Formula & Space group & Theory & Remark & Total spin moment [μB/formula unit] \\
\hline
S$_8$TaVW$_2$ & #25 & PBE+D3(BJ) & other calculations of this phase find no net moment & 1.27 \\
Co$_2$Pd & #189 & r²SCAN & another spin order may be lower & 4.17 \\
Mn$_2$Ni$_4$Zn$_3$ & #12 & HSEsol & another spin order may be lower & 9.54 \\
TiMnIr2Br12 & C2 & LDA & another spin order may be lower & 5.00 \\
monazite EuO$_4$P & - & r²SCAN & - & 6.0 \\
Al$_{19}$Co$_6$ & #12 & MS2 & - & 0.00 \\
CaO$_4$V$_2$ & #227 & MS1 & another spin order may be lower & 4.00 \\
RbReO3Cl & P21/m & revTPSS & - & 0.43 \\
Ba$_5$Mn$_5$O$_{48}$S$_{12}$Tl$_2$ & #1 & r2SCAN+U & the magnetic order is undecided & 5.00 \\
LiBi & P4/mmm & r2SCAN+rVV10 & - & 0.00 \\
CoCr$_9$Ir$_2$ & #71 & GGA-PBEsol & another spin order may be lower & 1.65 \\
Be4GaSbTe4 & Imm2 & r2SCAN+rVV10 & - & 0.00 \\